Calculated properties

Ca6Al2O in C2/m by HSE06 (remark: without scattering by electrons or spins, k-mesh untested; metallic, and in good metals electrons carry most of the heat; the lattice part leaves out scattering by electrons, so may be too high) → κph(300 K) along a from HSE06 Boltzmann transport calculations 1.90 W m-1 K-1, lattice thermal conductivity along the b axis at 300 K from the Boltzmann transport equation with HSE06 1.61 W m-1 K-1, HSE06 lattice thermal conductivity κ_lat in the c direction at 300 K from the phonon Boltzmann equation 1.62 W m-1 K-1, mean phonon thermal conductivity κph at 300 K for isotopically pure material (Boltzmann transport, HSE06) 1.77 W m-1 K-1, HSE06 BTE lattice thermal conductivity κL in the best-conducting direction at 300 K 2.06 W m-1 K-1
cubic Co3O4 by r2SCAN → E_form -1.36 eV per atom; vs expt.: formation enthalpy -891 kJ/mol, or -1.319 eV/atom
BaCaPt2Zn2 in No. 164 by r2SCAN → absorption cross section per unit volume of a small sphere in water from 400 to 700 nm 20 μm²/μm³, absorption cross section per unit volume of a small sphere in water from 700 to 1350 nm 7.4 μm²/μm³
LiEuAsS3 in No. 14 by r2SCAN → CIE L* 53, CIE 1976 a* coordinate 0.00, CIE b* -7, C* value in CIELAB color space 7
C49 HfGe2, uniaxially strained by -1% along [001] by r2SCAN → lowest Γ-point phonon frequency excluding acoustic modes (imaginary reported as negative) 76.67 cm^-1
Ti2Ag in No. 139, uniaxially strained by -0.5% along [001] by HSE12s → calculated bandgap 0.00 eV
Ca4PdAu3 in No. 25 by r2SCAN (remark: metallic, and in good metals electrons carry most of the heat) → bulk-to-shear modulus ratio 2.39, longitudinal acoustic velocity 3.40 km/s, transverse sound velocity 1.76 km/s, average sound velocity 1.97 km/s, θ_Debye 202 K, lower limit of lattice thermal conductivity 0.45 W m-1 K-1
CaMgPtGa in Cmc21 by r2SCAN → elastic modulus c44 26.3 GPa, elastic modulus c55 53.1 GPa, elastic modulus c66 29.4 GPa
Na4CdTeO6 in No. 5 by r2SCAN → hole effective mass along b 9.3 m₀, hole effective mass at 2° from [101] 9.5 m₀, hole effective mass at 2° from [10−1] 13 m₀
Mg2Ga2Se5 in P-3m1, at 300 K by r2SCAN+rVV10 → third-order anharmonic force in classically sampled thermal configurations as a percent of the harmonic force 20, percentage share of four-phonon interactions in the scattering of heat-conducting phonons 8, Wigner coherence term as a percentage of total κL 2
BiMn2SnO6 in No. 1 by r2SCAN+U → hole effective mass at 17° from [1−10] 5.7 m₀, hole effective mass at 9° from [11−1] 8.0 m₀, valence-band hole effective mass at an angle of 12° to c 13 m₀
Al2BiSb in I-42d by r2SCAN and r2SCAN+rVV10 → ωLO,max 322 cm^-1
WSeS in No. 164, Se-on-W antisite defect (Se_W) by r2SCAN+rVV10 with HSE06 band edges → zero-phonon transition energy for hole capture by the q = -1 defect 0.72 eV, Franck–Condon shift for hole capture at charge -1 0.04 eV, Eem (radiative h⁺ capture, initial charge -1) 0.68 eV, emission FWHM at 300 K for hole capture in charge state -1 0.10 eV
CdI2-type ZrTe2, uniaxially strained by +4.5% along [1-100] by HSE06+D3(BJ) → average DOS within approximately ±0.2 eV of the Fermi level 0.185 states/eV per atom, mean carrier speed at the Fermi energy 4.673 10⁵ m/s, energy relative to the unstrained structure 13.11 meV per atom, uniaxial stress (tension positive) 3.319 GPa
AlPSe4 in No. 23 by r2SCAN+rVV10 → cell volume per atom 27.9 Å³ per atom
amorphous Ti0.6Zr0.25Al0.15O1.93 by r2SCAN+rVV10 (remark: a learned potential made the glass; this method failed its lab check; its conductivities tend to be low) → Allen–Feldman κ at 600 K 1.39 W m-1 K-1
W2B3 in No. 44 by r2SCAN → cell volume per atom 9.7 Å³ per atom
CsLiPb2Cl6 in No. 1 by r2SCAN+rVV10 → energy above the ground-state hull 88 meV per atom, E_coh 3.35 eV per atom, density 4.16 g/cm^3, formation enthalpy with spin-orbit coupling -1.644 eV per atom
InGa4Al in No. 12 by r2SCAN → Ga–Ga nearest-neighbor distance 2.59 Å, distance between the nearest gallium and aluminum atoms 2.70 Å, distance between the nearest indium and gallium atoms 2.96 Å
amorphous aluminum yttrium silicon hafnium oxynitride (Y/(Al+Y+Si+Hf) = 0.21, Si/(Al+Y+Si+Hf) = 0.2, Hf/(Al+Y+Si+Hf) = 0.19, N/(N+O) = 0.14) by r2SCAN+rVV10 (remark: a learned potential made the glass) → density 4.904 g/cm^3, tensile modulus 130.568 GPa, mean cationic coordination number ⟨CN⟩ 5.082, mean bond length 1.993 Å, formation energy relative to the pure elements -3.102 eV per atom
Sc2RuAl4Ge2 in No. 139 by r2SCAN → electronic DOS at the Fermi energy 0.41 per eV per atom
SrMg5Pd2 in No. 71 by r2SCAN → E_form -0.43 eV per atom
Na4Hf2Ge3O12 in R-3c by r2SCAN → mean Bader charge on sodium atoms 0.90 e, mean Bader charge on hafnium atoms 2.77 e, mean Bader charge on germanium atoms 2.48 e, mean Bader charge on oxygen atoms -1.38 e
SnGe2Si2 in No. 12 by MACE-MPA-0 (machine-learned potential) → bulk modulus 67 GPa